At the r²SCANh level, inverse trirutile Cr2WO6 (P42/mnm) shows a net spin moment of 0.0 Bohr magnetons per atom. According to r2SCAN, TiTa4Mn5 (P4/mmm) has a net spin moment of 0.0 Bohr magnetons per atom. At the r²SCAN+U level, rhombohedral Sr3Ni2O6 (R-3c) shows a net spin moment of 0.2 Bohr magnetons per atom. According to PBE0, cubic FeV2O4 (Fd-3m) has a net spin moment of 1.1 Bohr magnetons per atom. Measurements on it find a saturation moment per atom of 0.151 μB (spinel). According to r2SCAN, NiAs-type CoSb has a net spin moment of 0.0 Bohr magnetons per atom. According to r²SCAN+rVV10, monoclinic Cs3K2P4 (C2/m) has a net spin moment of 0.0 Bohr magnetons per atom. According to r2SCAN, orthorhombic Mn2FeAl (Imm2) has a net spin moment of 0.0 Bohr magnetons per atom. According to r2SCAN, triclinic Sr4ZnIr3O12 (P-1) has a net spin moment of 0.2 Bohr magnetons per atom. At the r2SCAN level, monoclinic Na3TlF6 (P21/c) shows a net spin moment of 0.0 Bohr magnetons per atom. At the r²SCAN+U level, monoclinic KNa2LiFe2Ti2Si8O24 (Cc) shows a net spin moment of 0.2 Bohr magnetons per atom. According to HSE06, tetragonal HfMn2Zn3 (P4/mmm) (cell parameters taken from HfTi2Zn3) has a net spin moment of 1.4 Bohr magnetons per atom. At the r²SCANh level, tetragonal NaGaTe2 (I4/mcm) shows a net spin moment of 0.0 Bohr magnetons per atom. At the r2SCAN level, tetragonal Ca2NiIr3Sn4 (P-4m2) shows a net spin moment of 0.0 Bohr magnetons per atom. At the AM05 level, monoclinic MnB4 (P21/c) shows a net spin moment of 0.0 Bohr magnetons per atom. According to r²SCAN+rVV10, monoclinic K3Ce2NpSe6 (C2/m) has a net spin moment of 0.5 Bohr magnetons per atom. At the LDA level, orthorhombic MnNi2 (Immm) (remark: not the ground state) shows a net spin moment of 0.5 Bohr magnetons per atom. At the r2SCAN level, trigonal PbRuTeO6 (P312) (under biaxial strain of -1% in the (0001) plane) shows a net spin moment of 0.2 Bohr magnetons per atom. According to r²SCAN+rVV10, SrNpBr6 (C2/m) has a net spin moment of 0.4 Bohr magnetons per atom. At the r²SCAN+U level, Li3Co(BO3)2 (P-1) shows a net spin moment of 0.0 Bohr magnetons per atom. According to rVV10, tetragonal V5CrFe4 (P4/mmm) has a net spin moment of 0.2 Bohr magnetons per atom. According to r2SCAN, cubic BaRuGa3 (Pm-3m) has a net spin moment of 0.0 Bohr magnetons per atom. According to r2SCAN, tetragonal Fe3Pt4Cu (P4/mmm) has a net spin moment of 1.4 Bohr magnetons per atom. According to r2SCAN, Mn (I-43m) has a net spin moment of 0.4 Bohr magnetons per atom. At the optB86b-vdW level, Fe2Pt (P-3m1) (at 5 GPa) shows a net spin moment of 2.0 Bohr magnetons per atom.